Simulation summary

Within r2SCAN, Hf2Sn (Cmmm) is found to have an ε′(633 nm) of 1.0 and an ε2 at 633 nm of 22.

Sr2Cu3Ga2 (C2/m, No. 12) was studied in r2SCAN, where its ε′(633 nm) equals -4.3 and its ε2 at 633 nm equals 13.

Within r2SCAN, V6PtSi (Pm-3, No. 200) is found to have an ε′(633 nm) of -15 and an ε2 at 633 nm of 38.

Hf3Zr2Rh2 (C2/m) was studied in r2SCAN, where its ε′(633 nm) equals -0.87 and its ε2 at 633 nm equals 21.

La2MgBi5 (Cmmm, No. 65) was studied in r²SCAN+rVV10, where its ε′(633 nm) equals -5.9 and its ε2 at 633 nm equals 22.

Within r²SCAN+U+rVV10, Rb2MnI6 (Fm-3m, No. 225) is found to have an ε′(633 nm) of 2.3 and an ε2 at 633 nm of 0.81.

CoRh3Zn2 (P4/mmm, No. 123) was studied in r2SCAN, where its ε′(633 nm) equals -4.4 and its ε2 at 633 nm equals 23.

Within r2SCAN, Cu2SnO3 (Imm2) is found to have an ε′(633 nm) of 2.4 and an ε2 at 633 nm of 4.5.

Within r2SCAN, Ba5SrZn6 (Cmmm, No. 65) is found to have an ε′(633 nm) of -4.3 and an ε2 at 633 nm of 13.

Ca2Ni4ZnSn3 (P-4m2, No. 115) was studied in r2SCAN, where its ε′(633 nm) equals -6.0 and its ε2 at 633 nm equals 11.

TiRh2Pd (P4/mmm, No. 123) was studied in r2SCAN, where its ε′(633 nm) equals 3.1 and its ε2 at 633 nm equals 46.

Within r2SCAN, Ca3Y3Ge4 (Amm2, No. 38) is found to have an ε′(633 nm) of 7.9 and an ε2 at 633 nm of 14.

SrMg5Al2 (Immm) was studied in r2SCAN, where its ε′(633 nm) equals -12 and its ε2 at 633 nm equals 32.

MoCrGa (I4mm, No. 107) was studied in r2SCAN, where its ε′(633 nm) equals 14 and its ε2 at 633 nm equals 32.

Within r2SCAN, Mg3CuIn (C2/m) is found to have an ε′(633 nm) of -9.2 and an ε2 at 633 nm of 31.

NbCo2Pd (P4/mmm, No. 123) was studied in r2SCAN, where its ε′(633 nm) equals 6.1 and its ε2 at 633 nm equals 54.